compound  symmetry  system  functional  remark  result
Sr2Ca2P2O  I4/mmm  (103) facet, a half layer of Sr2Ca termination above P, from the bulk band edges  DFT-HSE06  -  surface electron affinity 0.3 eV
a-Se61Sb25Ag7Ge7  -  -  r2SCAN+rVV10  a learned potential made the glass; this method failed its lab check; its conductivities tend to be low  vibrational thermal conductivity at 100 K in the Allen–Feldman model 0.150 W m-1 K-1; vibrational thermal conductivity at 150 K in the Allen–Feldman model 0.159 W m-1 K-1; vibrational thermal conductivity at 200 K in the Allen–Feldman model 0.163 W m-1 K-1; vibrational thermal conductivity at 250 K in the Allen–Feldman model 0.165 W m-1 K-1; vibrational thermal conductivity at 400 K in the Allen–Feldman model 0.167 W m-1 K-1; vibrational thermal conductivity at 500 K in the Allen–Feldman model 0.167 W m-1 K-1
C15 CaPt2  Fd-3m  (100) surface  r2SCAN+rVV10  -  electron work function 3.6 eV
NaTi2(P2O7)2  P1  -  r2SCAN+U  -  total magnetic moment per atom 0.0 μB per atom
Ni2Si  Pnma  -2.25% biaxial strain in the (100) plane, other dimensions held  DFT-PBEsol  -  near-Fermi-level density of states (DOS, window half-width ≈ 0.4 eV) 0.385 states/eV per atom; energy relative to the unstrained structure 19.33 meV/atom; mean in-plane stress σ∥ (positive = tensile) -13.82 GPa
SrCaGa2Sn2  P63/mmc  -  DFT-r2SCAN  -  strontium electric field gradient (Vzz) 1.47 ×10²¹ V/m²; EFG asymmetry parameter η at the Sr site 0.00; unsigned quadrupole coupling constant (QCC) of Sr 10.8 MHz; Sr NQR frequency ν_NQR (highest line) 1.81 MHz; calcium electric field gradient (Vzz) 0.72 ×10²¹ V/m²; EFG asymmetry parameter η at the Ca site 0.00
Ba3NiTa2O9  P-3m1  -  r2SCAN+U  -  u_rms,∥c(O, 298 K) 0.080 Å; rms vibrational amplitude of oxygen in a direction perpendicular to c at 298 K 0.081 Å
CuCrTiS4  Cm  -  DFT-r2SCAN  -  hole effective mass at 20° from the normal to the ab plane 0.29 mₑ; hole effective mass along the b axis 0.66 mₑ; effective mass of holes at 20° to the a-axis 3.3 mₑ
TaMo6  Fmmm  -  PET-MAD-S 1.6 (machine-learned potential)  -  bulk modulus B0 174 GPa
Cs6MgO4  P63mc  -  r2SCAN+rVV10  -  shear modulus 7 GPa; Young modulus 19 GPa
SrCa2WN4  Pmn21  -  DFT-r2SCAN  signs depend on the cell's orientation  ionic contribution to the Pockels coefficient r33 2.00 pm/V; ionic contribution to the Pockels coefficient r13 -1.01 pm/V; ionic contribution to the Pockels coefficient r23 -0.88 pm/V; ionic contribution to the Pockels coefficient r51 -0.35 pm/V; ionic contribution to the Pockels coefficient r42 -0.12 pm/V
Ag2CdSnS4  Pm  uniaxial strain ε = +4.5% along [100]  DFT-PBEsol  -  lowest zone-center optical phonon frequency (negative if imaginary) 28.60 cm^-1
Pb5Si4C3  Pm  under 2 GPa  DFT-HSE06  -  calculated electronic band gap 0.0 eV
NiCo3Se8  C2/m  -  r2SCAN+rVV10  -  total magnetic moment per atom 0.0 μB per atom
Na2CoTe2F  P-3m1  -  DFT-r2SCAN  -  imaginary part of the interband dielectric function at 3 eV 4.4; imaginary part of the interband dielectric function at 5 eV 7.1
Tl2Mg8Te9  Pm-3m  -  r2SCAN+rVV10  -  bulk modulus B0 19 GPa